- Ni7As (Fm-3m, No. 225): DFT-r2SCAN unit cell volume (Z = 4) 347.8 Å³
- hcp rhenium (P63/mmc, No. 194): DFT (LDA) unit cell volume 28.69 Å³, number of atoms in the cell 2